First-principles data

r²SCAN run on HfRu2Si2 (I4/mmm) finished: volume of the conventional unit cell = 153.3 Å³, number of formula units Z = 2, volume per atom = 15.33 Å³
r2SCAN+rVV10 run on TiWSe4 (P2/m, no. 10) finished: volume of the conventional unit cell = 126.9 Å³, number of atoms in the cell = 6